{"formula": "NbRh", "sg": "Pm-3m", "xc": "PBEsol", "unit-cell volume (Z = 1) [Å³]": 31.42}
{"formula": "SiSn", "sg": "Pmm2", "xc": "PBEsol", "cell volume V [Å³]": 320.7, "number of formula units Z": 6, "volume per atom [Å³]": 26.73}
{"formula": "tin silicide SnSi₂", "sg": "P3m1", "xc": "PET-OMAD-S (machine-learned potential)", "conventional cell volume (Z = 4) [Å³]": 293.3}
{"formula": "Al₂BaGeO₆", "sg": "R3̄", "xc": "MACE-MPA-0+D3(BJ) (machine-learned potential)", "conventional cell volume (hexagonal axes, Z = 3) [Å³]": 399.9}
{"formula": "As₃S₄Si₃W₂", "sg": "P3̄", "xc": "r2SCAN+D4", "cell volume (Z = 4) [Å³]": 1007}
{"formula": "potassium tantalum niobium oxide K₂TaNbO₆", "sg": "R3m", "xc": "PBEsol", "volume of the conventional unit cell (hexagonal axes) [Å³]": 381.1, "number of formula units Z": 3, "volume per atom [Å³]": 12.70}
{"formula": "Sr2CuSIF2", "sg": "P4/nmm", "xc": "r²SCAN", "unit cell volume (14 atoms) [Å³]": 299.9}
{"formula": "hexagonal palladium monotelluride", "xc": "LDA", "cell volume V (Z = 2) [Å³]": 82.50, "volume per atom [Å³]": 20.62}
{"formula": "Nb₅Zn intermetallic", "sg": "P6̄2m", "xc": "r²SCAN", "unit cell volume [Å³]": 106.7, "number of formula units Z": 1, "volume per atom [Å³]": 17.78}
{"formula": "barium nickel rhenium oxide Ba₂NiReO₆", "sg": "Fm3̄m", "xc": "r²SCAN", "conventional cell volume [Å³]": 520.8, "number of formula units Z": 4, "volume per atom [Å³]": 13.02}
{"formula": "tetragonal strontium dicarbide", "xc": "r2SCAN+D3(BJ)", "volume of the unit cell (6 atoms) [Å³]": 112.7, "volume per atom [Å³]": 18.78}
{"formula": "TlNi2Se2", "sg": "I4/mmm", "xc": "PBE", "unit cell volume [Å³]": 206.0, "number of formula units Z": 2, "volume per atom [Å³]": 20.60}
{"formula": "Ga₄InP₄Sb", "sg": "R3m", "xc": "PET-MAD-S 1.6 (machine-learned potential)", "volume of the conventional unit cell (hexagonal axes, 30 atoms) [Å³]": 686.9}
{"formula": "Ta4BAs", "sg": "P4/mcc", "xc": "r²SCAN", "volume of the unit cell [Å³]": 181.4, "number of atoms in the cell": 12}
{"formula": "ScAlN2", "sg": "P-6m2", "xc": "r²SCAN", "cell volume V (4 atoms) [Å³]": 46.81}
{"formula": "HgSSnTe", "sg": "R3m", "xc": "PBE", "unit-cell volume (hexagonal axes) [Å³]": 321.1, "number of formula units Z": 3, "volume per atom [Å³]": 26.76}